{"formula": "Co3Ir", "sg": "I4/mmm", "xc": "r2SCAN", "worst-axis resistivity scaling figure of merit ρ0 × λ [×10⁻¹⁶ Ω m²]": 7.90, "transport spin polarization Pt [%]": 15}
{"formula": "KH2I", "sg": "Pmmn", "xc": "PBEsol", "hole effective mass (harmonic mean over directions) [m_0]": 1.296}
{"formula": "Er1 Rb1 S2", "sg": "#166", "xc": "r²SCAN+rVV10", "remark": "4f levels left out", "pressure coefficient of the band gap dE_g/dP [meV/GPa]": -46.1, "calculated band-gap deformation potential dE_g/d ln V [eV]": 2.34, "B [GPa]": 50.7}
{"formula": "MgAgSb", "sg": "I-4c2", "xc": "r2SCAN", "avg. Bader vol. (Mg) [Å³]": 7.1, "avg. Bader vol. (Ag) [Å³]": 22.8, "avg. Bader vol. (Sb) [Å³]": 37.4}
{"formula": "B4PBiSb2", "sg": "R3m", "xc": "r2SCAN", "calculated Eg^dir [eV]": 0.380}
{"formula": "CsCl-type thallium iodide", "sg": "#221", "xc": "HSE06+D3", "calculated bandgap [eV]": 2.03, "measured": "TlI (Cmcm): band gap = 2.8 eV"}
{"formula": "C22H27Cl2NSn", "sg": "C2", "xc": "r²SCAN+rVV10 shifted to the HSE06 gap", "static refractive index n(0)": 1.75, "ion-clamped dielectric constant": 3.07, "refractive index at a wavelength of 589 nm": 1.79, "long-wavelength Δn": 0.017, "birefringence (λ = 589 nm)": 0.021, "constringence": 27}
{"formula": "Li5Pt2H9", "sg": "I4/mcm", "case": "electrons", "xc": "HSE06 + spin-orbit coupling", "Seebeck coefficient α for a doping density of 1e+18/cm³ at 600 K [μV K⁻¹]": -474, "Seebeck coefficient α for a doping density of 1e+19/cm³ at 600 K [μV K⁻¹]": -280, "Seebeck coefficient α for a doping density of 1e+20/cm³ at 600 K [μV K⁻¹]": -110}
{"formula": "Pd3 Si3 Ti2 Zr1", "sg": "#156", "xc": "SCAN+rVV10", "hole effective mass (harmonic mean over directions) [m_0]": 0.783}
{"formula": "Ga1 N1 Zr2", "sg": "#194", "case": "neutral gallium interstitial, 32-atom cell, chemical potentials of the pure elements", "xc": "mBEEF", "remark": "doubtful: it includes the strain energy of another functional's geometry", "E_form [eV]": -0.36}
{"formula": "Mg1 O12 Pu3 Rb2", "sg": "#166", "xc": "r2SCAN", "formation energy from the elements [eV/atom]": -2.50}
{"formula": "As4 Cu2 Mg2 Sr3", "sg": "#164", "case": "magnesium vacancy, at the chemical potential limit most favorable to the defect", "xc": "r²SCAN with HSE06 band edges", "remark": "further charges may be stable", "E_form (EF at midgap) [eV]": 0.20}